Crystal & Symmetry & Case & Theory & Remark & Result & experiment \\
\hline
rock-salt strontium monosulfide (SrS) & - & - & r2SCAN+rVV10 & - & constant-volume heat capacity at 50 K 13.8 J/(mol K); constant-volume heat capacity at 100 K 32.0 J/(mol K); constant-volume heat capacity at 200 K 44.0 J/(mol K); constant-volume heat capacity at 298 K 47.2 J/(mol K); constant-volume heat capacity at 600 K 49.2 J/(mol K); constant-volume heat capacity at 1000 K 49.6 J/(mol K) & heat capacity 48.7 J/(mol K) (298 K) \\
zinc-blende cobalt mononitride (CoN) & - & - & PBEsol+DMFT & - & γ 5.170 mJ/(mol K²) & - \\
YbCd$_2$ & P6$_3$/mmc & - & r²SCAN & - & ΔE$_{hull}$ 5 meV atom⁻¹; atomisation energy per atom 1.75 eV/atom; electronic DOS g(E$_F$) 0.72 per eV per atom; bare Sommerfeld coefficient 5.07 mJ/(mol K²); density 9.12 g/cm³; E$_{form}$ (SOC) -0.360 eV/atom & - \\
Nb$_{10}$Si$_6$C & P$\bar{3}$1m & - & r²SCAN & - & V(300 K) 15.42 Å^3/atom; ρ(300 K) 7.03 g/cm³; static bulk modulus 211 GPa; K(T = 0 K) 208 GPa; K(T = 300 K) 205 GPa; heat capacity at constant pressure (T = 300 K) 376 J/(mol K) & - \\
Ir$_2$Ni & Pnma & - & PBEsol+DMFT & - & γ 10.944 mJ/(mol K²) & - \\
Rb$_2$Hg$_2$PdCl$_8$ & C2/m & - & r2SCAN+rVV10 & - & phonon entropy S$_{ph}$(50 K) 116 J/(mol K); phonon entropy S$_{ph}$(100 K) 252 J/(mol K); phonon entropy S$_{ph}$(200 K) 437 J/(mol K); phonon entropy S$_{ph}$(298 K) 556 J/(mol K); phonon entropy S$_{ph}$(600 K) 777 J/(mol K); phonon entropy S$_{ph}$(1000 K) 941 J/(mol K) & - \\
Zr$_2$BeGeTe & P$\bar{6}$m2 & element: Ge & r2SCAN+rVV10, harmonic & - & r2SCAN first phonon gap ω$_{top}$/ω$_{bottom}$ (no gap = 1) 1.3; phonon zero-point energy computed with the r2SCAN functional 44.5 meV atom⁻¹; S$_{vib}$(298 K, r2SCAN) 137.0 J/(mol K); average vibrational frequency of Ge (r2SCAN) 208 cm-1; mean force constant of Ge (r2SCAN) 222 N/m; single-axis r.m.s. atomic displacement √⟨u²⟩ of Ge at T = 0 K (r2SCAN meta-GGA) 0.0359 angstrom & - \\
a-Se64As22Ge14 & - & - & r2SCAN+rVV10 & a learned potential made the glass & S$_{vib}$ at T = 300 K 4.92 k_B per atom; zero-point energy 27.4 meV atom⁻¹ & - \\
Ba3CaPt & Pm-3m & - & r²SCAN & - & ΔE$_{hull}$ 62 meV atom⁻¹; atomisation energy per atom 3.20 eV/atom; electronic DOS g(E$_F$) 0.64 per eV per atom; bare Sommerfeld coefficient 7.55 mJ/(mol K²); density 4.33 g/cm³; E$_{form}$ (SOC) -0.393 eV/atom & - \\
Y$_2$Rh$_5$CuSi$_2$ & P4/mbm & - & r²SCAN & - & ΔE$_{hull}$ 60 meV atom⁻¹; atomisation energy per atom 5.72 eV/atom; electronic DOS g(E$_F$) 0.36 per eV per atom; bare Sommerfeld coefficient 8.5 mJ/(mol K²); density 8.53 g/cm³ & - \\
LaRuGe$_3$ & I4mm & (100) face, 4.4 Å film & PBEsol+DMFT & - & γ 6.360 mJ/(mol K²) & - \\
Sr$_2$Pt$_3$GaSn$_4$ & P$\bar{4}$m2 & - & r²SCAN & - & ΔE$_{hull}$ 39 meV atom⁻¹; atomisation energy per atom 4.41 eV/atom; electronic DOS g(E$_F$) 0.39 per eV per atom; bare Sommerfeld coefficient 9.1 mJ/(mol K²); density 9.23 g/cm³; E$_{form}$ (SOC) -0.735 eV/atom & - \\
NbNi$_2$Si$_2$ & I4/mmm & - & r²SCAN & - & ΔE$_{hull}$ 44 meV atom⁻¹; atomisation energy per atom 5.61 eV/atom; electronic DOS g(E$_F$) 0.50 per eV per atom; bare Sommerfeld coefficient 5.85 mJ/(mol K²); density 6.94 g/cm³ & - \\
ScZr3 & Pmmn & - & r²SCAN & - & ΔE$_{hull}$ 10 meV atom⁻¹; atomisation energy per atom 5.28 eV/atom; electronic DOS g(E$_F$) 0.71 per eV per atom; bare Sommerfeld coefficient 6.72 mJ/(mol K²); density 5.61 g/cm³ & - \\
Ba$_2$CaB$_{18}$ & P4/mmm & - & r²SCAN & - & ΔE$_{hull}$ 5 meV atom⁻¹; atomisation energy per atom 6.09 eV/atom; electronic DOS g(E$_F$) 0.012 per eV per atom; bare Sommerfeld coefficient 0.6 mJ/(mol K²); density 3.74 g/cm³ & - \\
amorphous Ge$_{0.44}$Se$_{0.56}$ & - & - & r2SCAN+rVV10 & a learned potential made the glass & S$_{vib}$ at T = 300 K 4.83 k_B per atom; zero-point energy 26.7 meV atom⁻¹ & - \\
PaHg & P-6m2 & - & r²SCAN & - & ΔE$_{hull}$ 45 meV atom⁻¹; atomisation energy per atom 3.43 eV/atom; electronic DOS g(E$_F$) 1.45 per eV per atom; bare Sommerfeld coefficient 6.82 mJ/(mol K²); density 14.9 g/cm³; E$_{form}$ (SOC) -0.042 eV/atom & - \\
ZrAuAl & F$\bar{4}$3m & - & r²SCAN & - & min. optical phonon freq. at Γ (imag. as negative) 193.3 cm-1; coefficient of linear expansion at 300 K averaged over the three principal axes 7.402 ppm/K; macroscopic Grüneisen parameter at 300 K 1.533; constant-pressure heat capacity (Cp) at 300 K 70.23 J/(mol K); standard entropy at 298.15 K 94.62 J/(mol K) & - \\
amorphous Sb50As17Se33 & - & - & r2SCAN+rVV10 & a learned potential made the glass & S$_{vib}$ at T = 300 K 5.39 k_B per atom; zero-point energy 21.5 meV atom⁻¹ & - \\
Ag$_2$Zn$_2$Fe(PO$_4$)$_3$ & Cc & element: Ag & harmonic phonons (r2SCAN+U, with PBEsol+U's Born charges) & - & upper limit over lower limit of the lowest-frequency gap in the r2SCAN+U phonon spectrum (set to 1 without a gap) 1.03; E$_{ZPE}$ (r²SCAN+U) 80.4 meV atom⁻¹; phonon entropy at 298 K calculated with r²SCAN+U 400 J/(mol K); C$_V$ at 298 K (harmonic, r²SCAN+U) 348 J/(mol K); mean silver vibration frequency ⟨ω⟩ at the r²SCAN+U level 79 cm-1; mean force constant of the silver sublattice at the r²SCAN+U level 55 N/m & - \\
RuPdAs & F-43m & - & PBEsol+DMFT & - & γ 3.909 mJ/(mol K²) & - \\
CaY$_3$As$_4$ & P2/c & - & r2SCAN+rVV10 & - & ΔE$_{hull}$ 60 meV atom⁻¹; atomisation energy per atom 5.07 eV/atom; electronic DOS g(E$_F$) 0.35 per eV per atom; bare Sommerfeld coefficient 6.72 mJ/(mol K²); density 5.06 g/cm³ & - \\
Ti$_3$PO$_2$ & P$\bar{3}$m1 & - & PBEsol+DMFT & - & γ 15.618 mJ/(mol K²) & - \\
La3Ag4Sn4 & Immm & - & r2SCAN, harmonic, at constant volume & - & harmonic vibrational heat capacity at 298 K calculated with r2SCAN 268 J/(mol K) & - \\
HfZrCB & P4/mmm & - & GGA-PBEsol & - & min. optical phonon freq. at Γ (imag. as negative) 170.5 cm-1; coefficient of linear expansion at 300 K averaged over the three principal axes 5.849 ppm/K; linear thermal expansivity normal to the c-axis at 300 K 5.641 ppm/K; linear thermal expansion coefficient parallel to the c axis at 300 K 6.266 ppm/K; macroscopic Grüneisen parameter at 300 K 1.474; constant-pressure heat capacity (Cp) at 300 K 78.80 J/(mol K) & - \\
orthorhombic-I HfO2 & Pbca & - & r2SCAN, quasi-harmonic to first order, at constant pressure, with the electrons' part, if any & - & heat capacity at constant pressure at 300 K (r2SCAN) 57.3 J/(mol K) & HfO2 (phase not stated): heat capacity 60.25 J/(mol K) (298.15 K) \\
YMn₃Si₂ & #12 & - & r²SCAN & - & ΔE$_{hull}$ 44 meV atom⁻¹; atomisation energy per atom 4.36 eV/atom; electronic DOS g(E$_F$) 0.68 per eV per atom; bare Sommerfeld coefficient 9.60 mJ/(mol K²); density 5.28 g/cm³ & - \\
Fe$_2$GaC & P$\bar{6}$m2 & - & PBEsol+DMFT & - & γ 30.372 mJ/(mol K²) & - \\
WPd3Pt12 & P4/mmm & - & r²SCAN & - & ΔE$_{hull}$ 26 meV atom⁻¹; atomisation energy per atom 5.64 eV/atom; electronic DOS g(E$_F$) 1.27 per eV per atom; bare Sommerfeld coefficient 48.0 mJ/(mol K²); density 19.44 g/cm³; E$_{form}$ (SOC) -0.102 eV/atom & - \\
Zr$_2$Pt$_3$Zn & P4mm & - & r²SCAN & - & ΔE$_{hull}$ 40 meV atom⁻¹; atomisation energy per atom 6.00 eV/atom; electronic DOS g(E$_F$) 0.37 per eV per atom; bare Sommerfeld coefficient 5.22 mJ/(mol K²); density 13.26 g/cm³; E$_{form}$ (SOC) -0.987 eV/atom & - \\
CrB-type niobium monoboride & - & - & r2SCAN with the coupling to phonons & - & Sommerfeld constant from r2SCAN with any spin-orbit coupling correction included 1.35 mJ/(mol K²) & Sommerfeld coefficient 1.39 mJ/(mol K²) (traces of Nb3B2) \\
Ni$_{12}$AlSi$_3$ & P4/mmm & - & r²SCAN & - & ΔE$_{hull}$ 0.0 meV atom⁻¹; atomisation energy per atom 5.02 eV/atom; electronic DOS g(E$_F$) 0.57 per eV per atom; bare Sommerfeld coefficient 21.4 mJ/(mol K²); density 8.03 g/cm³ & - \\